{"compound": "bixbyite In₂O₃", "system": "Mg replacing In next to Mg replacing In", "method": "HSE06", "metastable trap level Et − Ev (0/1-) [eV]": 1.94, "metastable trap depth Ec − Et (0/1-) [eV]": 0.66, "metastable trap level Et − Ev (1-/2-) [eV]": 1.39, "metastable trap depth Ec − Et (1-/2-) [eV]": 1.22}
{"compound": "CoTi₂O₁₀P₂", "space_group": "P2₁/c", "method": "r2SCAN+U", "Co 3d orbital occupancy per atom": 7.2, "DOS-weighted average of E − E_VBM over occupied Co 3d states [eV]": -2.25, "Ti 3d orbital occupancy per atom": 1.9, "DOS-weighted average of E − E_VBM over occupied Ti 3d states [eV]": -3.69, "P 3p orbital occupancy per atom": 1.0, "DOS-weighted average of E − E_VBM over occupied P 3p states [eV]": -5.93}